DFT results

| Formula | Symmetry | Functional | Result |
|---|---|---|---|
| C4H5ErN2O7S | P21/c | r2SCAN+rVV10 shifted to the HSE06 gap | nb(589 nm) 1.61; refractive index at 589 nm at 32° to the c axis 1.79; index of refraction at 589 nm along a principal axis tilted 50° from a 1.83 |
| monoclinic Cs2KMn(CN)6 | #14 | r2SCAN shifted to the HSE06 gap | refractive index at 589 nm at 17° to the c axis 1.61; nb(589 nm) 1.61; index of refraction at 589 nm along a principal axis tilted 51° from a 1.62 |
| NaMo2O2(PO4)(P2O7) | P-1 | r2SCAN+U shifted to the HSE06 gap | index of refraction at 589 nm along a principal axis tilted 15° from a 1.79; refractive index at 589 nm at 32° to the c axis 1.82; refractive index at 589 nm in a direction 40° from the b axis 1.92 |
| triclinic MnGa2TeSe3 | #1 | r2SCAN+rVV10 shifted to the HSE06 gap | index of refraction at 589 nm along a principal axis tilted 52° from a 2.88; refractive index at 589 nm in a direction 20° from the b axis 2.90; refractive index at 589 nm at 22° to the c axis 2.94 |